First-principles data

compound & space group & theory & mean atomic volume [Å^3/atom] \\
\hline
tetragonal MgMo$_{2}$Si$_{2}$ & P4/mbm, #127 & DFT-r2SCAN & 14.5 \\